Simulation summary

With r²SCAN, we obtain for Ga5 Mg5 Pd2(10-1) (C2/m, No. 12) an E_surf of 0.84 J m⁻².
With r²SCAN, we obtain for Cd1 Mg1 Se2 (P-4m2, No. 115) (on the lattice of MgCdS2) an effective mass of electrons of 0.18 m₀.
Calculations on Ge7 Si9 (P1, No. 1) with r²SCAN + SOC yield a valence-band spin-splitting energy of 0.00 meV and a conduction-band spin splitting Δc of 0.00 meV.
Calculations on holes in thallium hexafluoroarsenate (R-3, No. 148) with HSE06 + SOC yield a peak thermoelectric power factor per relaxation time at 300 K of 22 ×10¹⁰ W/(m K² s), a peak thermoelectric power factor per relaxation time at 600 K of 28 ×10¹⁰ W/(m K² s) and a peak thermoelectric power factor per relaxation time at 900 K of 28 ×10¹⁰ W/(m K² s).